DFT results

compound  space group  functional  real part of the dielectric function at 633 nm  imaginary permittivity ε″ at 633 nm
NiRu2IrAl4  R-3m  r2SCAN  2.7  15
Cu5PdS4  Pmmn  r2SCAN  -0.44  4.5
BaPtPb3  I4mm  r2SCAN  -3.4  23
CaCuAu4  C2/m  r2SCAN  -8.6  13
Ni3Cu  P63/mmc  r2SCAN  -13  20
V3MnAl2  P4mm  r2SCAN  9.8  26
Y3ZrSb4  Cmmm  r2SCAN+rVV10  9.6  13
SrNiPdGe2  I-4m2  r2SCAN  -0.70  8.2
YPdSn3  I4mm  r2SCAN  -2.3  32
La3RuBi  P63/mmc  r2SCAN+rVV10  6.1  22
Zn2AlTe4  P-42m  r2SCAN+rVV10  4.2  0.52
Ba2CuAsP  Pmmn  r2SCAN+rVV10  6.3  6.1
Sc4Pb2N  I4/mmm  r2SCAN  3.9  21
Y4ZrN5  I4/m  r2SCAN  3.0  0.38
Ba2Pd4SbAs3  P-4m2  r2SCAN  -5.3  7.3
Ca4PdAg  C2/c  r2SCAN  -10  6.3